| Crystal | Symmetry | System | Theory | Remark | Result |
|---|---|---|---|---|---|
| rhenium boride ReB | Pnma, no. 62 | - | r²SCAN | - | lowest optical phonon at the zone centre (negative if imaginary) 87.67 cm⁻¹ |
| intermetallic Ti2WAl2 | C2/m, no. 12 | (001)-plane biaxial strain: +1.2% | EAM (force field) | doubtful: it relaxed to a cell whose proportions differ from the given one's by over 8% | energy relative to the unstrained cell 2.627 meV/atom; mean in-plane stress, positive in tension 1.980 GPa |
| YAl2Si2 | P-3m1 | - | r²SCAN | - | formation energy -0.41 eV per atom |
| C7H15ClN2O | P2_1, no. 4 | - | r2SCAN+rVV10 | - | nearest neighbours (H–O) 0.99 Å; nearest neighbours (C–H) 1.09 Å; nearest neighbours (C–N) 1.16 Å; nearest neighbours (H–Cl) 2.06 Å |
| calcium zirconium sulfide CaZrS3 | Pnma, no. 62 | 300 K | r²SCAN | - | lattice thermal conductivity 2.6 W/(m K); isotopically pure lattice thermal conductivity 2.6 W/(m K); lattice thermal conductivity in 100 nm grains 2.1 W/(m K); lattice thermal diffusivity 1.4 mm²/s; isochoric heat capacity 1.81 MJ/(m³ K); heat capacity weighted anharmonic linewidth percent of frequency 2.1 |
| half-Heusler SnCoTa | - | V_{Ta} | r2SCAN with HSE06 band edges | - | zero phonon line (hole capture at charge -2) 0.86 eV; relaxation energy (hole capture at charge -2) 0.09 eV; emission peak if radiative (hole capture at charge -2) 0.78 eV; emission width at 300 K (hole capture at charge -2) 0.16 eV |
| intermetallic FeCoSn2 | P2/m, no. 10 | - | r²SCAN | - | shear modulus 57.9 GPa; Young's modulus 147 GPa; Poisson ratio 0.27; density 8.26 g/cm³; hydrostatic bulk modulus 107 GPa; universal anisotropy index 0.27 |
| barium nickel antimonide BaNi2Sb2 | C2/m, no. 12 | - | r²SCAN | - | permittivity at 633 nm (ε1) -2.5; permittivity at 633 nm (ε2) 8.3 |
| C6H6AsBrO3 | P2_1/c, no. 14 | - | r2SCAN+rVV10 | - | electrons per atom (filled shells, C 2p) 2.8; band centre from the valence band top (filled shells, C 2p) -4.23 eV; electrons per atom (filled shells, H 1s) 0.6; band centre from the valence band top (filled shells, H 1s) -5.71 eV; electrons per atom (filled shells, As 4s) 0.7; band centre from the valence band top (filled shells, As 4s) -9.87 eV |
| zirconium copper phosphide Zr4CuP | P4/mcc, no. 124 | - | r²SCAN | - | mean Bader charge (Zr) 0.76 e; mean Bader charge (Cu) -1.41 e; mean Bader charge (P) -1.62 e |
| Mg2Cd3Se2Te3 | Imm2 | at 4 GPa | HSE | - | computed band gap 2.15 eV |
| β-Si3N4 | P63/m | Cd on Si's site | r2SCAN with HSE06 band edges | - | transition level above valence band (-1/-2) 1.67 eV; transition level below conduction band (-1/-2) 4.10 eV |
| barium magnesium fluoride BaMgF4 | Cmc2_1, no. 36 | F_{i} | HSE | - | transition level above valence band (+1/0) 0.96 eV; transition level below conduction band (+1/0) 8.35 eV; transition level above valence band (0/-1) 2.38 eV; transition level below conduction band (0/-1) 6.93 eV |
| intermetallic VMo | Pmmn, no. 59 | Ta_{V} (next to 8 Mo and 6 V), 6.25% Ta-doped | GGA-PBEsol | - | density of states within about 0.4 eV of the Fermi level 0.839 states/eV per atom |
| intermetallic Sc8CoGa2 | C2/m, no. 12 | - | r²SCAN | - | volume 20.8 Å³ per atom |
| C12H34Cl2N4O2P2Pt | P-1, no. 2 | - | r2SCAN+rVV10 | - | field gradient Vzz (P) -5.37 ×10²¹ V/m²; field gradient's asymmetry (P) 0.09; field gradient Vzz (O) -13.9 ×10²¹ V/m²; field gradient's asymmetry (O) 0.81; quadrupole coupling size (O) 8.60 MHz; highest NQR line (O) 2.35 MHz |